Simulation summary

Crystal	Symmetry	Method	Shortest P nearest-neighbour distance [Å]	Longest center-to-vertex distance in the P coordination polyhedron [Å]
C12H28NiP2Se4	P21/c	r2SCAN+rVV10	1.832	1.843